Computed values

crystal  space group  case  theory  remark  result
ordered Cd0.25Zn0.75Se  No. 38  Se-site vacancy (V_Se), site 2b at 0.5 0 0.86, in the growth that favours it most  r²SCAN+rVV10 with HSE06 band edges  -  formation energy (charge +2, Fermi level at VBM) -0.10 eV; formation energy (charge +1, Fermi level at VBM) 0.71 eV; formation energy (charge 0, Fermi level at VBM) 1.14 eV; formation energy (charge -1, Fermi level at VBM) 3.29 eV; formation energy (charge -2, Fermi level at VBM) 5.59 eV
Tb7RhI12  No. 148  I-site vacancy (V_I), site 18f at 0.02 0.59 0.16, in the growth that favours it most  r²SCAN+rVV10 with HSE06 band edges  further charges may be stable  formation energy (charge +1, Fermi level at VBM) 1.14 eV
2H-molybdenum sulfoselenide  -  S self-interstitial (S_i), in the growth that favours it most  r²SCAN+rVV10 with HSE06 band edges  further charges may be stable  formation energy (charge 0, Fermi level at VBM) 3.45 eV; formation energy (charge -1, Fermi level at VBM) 5.03 eV; formation energy (charge -2, Fermi level at VBM) 5.99 eV
Pa3Rh3Sb4  No. 220  Te incorporated on the Sb sublattice (Te_Sb), in the growth that favours it most  r²SCAN with HSE06 band edges  further charges may be stable  formation energy (charge +1, Fermi level at VBM) -0.47 eV; formation energy (charge 0, Fermi level at VBM) 0.42 eV
ZnSiAsP  No. 24  As-site vacancy (V_As), in the growth that favours it most  r²SCAN with HSE06 band edges  -  formation energy (charge +1, Fermi level at VBM) 1.68 eV; formation energy (charge 0, Fermi level at VBM) 2.44 eV; formation energy (charge -1, Fermi level at VBM) 3.38 eV
NdBi2O4Br  P4/mmm  O vacancy, in the growth that favours it most  r²SCAN with HSE06 band edges  further charges may be stable  formation energy (charge +2, Fermi level at VBM) -2.95 eV; formation energy (charge +1, Fermi level at VBM) -0.84 eV; formation energy (charge 0, Fermi level at VBM) 1.30 eV
ZnBe2Se3  Cc  Gd on Zn's site, in the growth that favours it most  r²SCAN with HSE06 band edges  -  formation energy (charge +1, Fermi level at VBM) 0.48 eV; formation energy (charge 0, Fermi level at VBM) 3.29 eV; formation energy (charge -1, Fermi level at VBM) 6.36 eV; formation energy (charge -2, Fermi level at VBM) 10.20 eV; formation energy (charge -3, Fermi level at VBM) 13.96 eV
Bi3Ga5O12  No. 230  Pb incorporated on the Bi sublattice (Pb_Bi), in the growth that favours it most  r²SCAN with HSE06 band edges  -  formation energy (charge -1, Fermi level at VBM) 2.12 eV
RbYO2  No. 166  Y self-interstitial (Y_i), in the growth that favours it most  r²SCAN with HSE06 band edges  further charges may be stable  formation energy (charge +3, Fermi level at VBM) -3.13 eV; formation energy (charge +2, Fermi level at VBM) 0.92 eV; formation energy (charge +1, Fermi level at VBM) 4.53 eV
ScSb3Te6  No. 166  Sn incorporated on the Sb sublattice (Sn_Sb), in the growth that favours it most  r²SCAN+rVV10 with HSE06 band edges  further charges may be stable  formation energy (charge 0, Fermi level at VBM) 0.43 eV; formation energy (charge -1, Fermi level at VBM) 0.59 eV
ZnBeTe2  No. 31  Be on the Zn site (Be_Zn), in the growth that favours it most  r²SCAN+rVV10 with HSE06 band edges  -  formation energy (charge 0, Fermi level at VBM) 0.03 eV
Cu2MgSiTe3S  Cm  S vacancy, in the growth that favours it most  r²SCAN+rVV10 with HSE06 band edges  -  formation energy (charge 0, Fermi level at VBM) 1.63 eV; formation energy (charge -1, Fermi level at VBM) 2.91 eV; formation energy (charge -2, Fermi level at VBM) 4.48 eV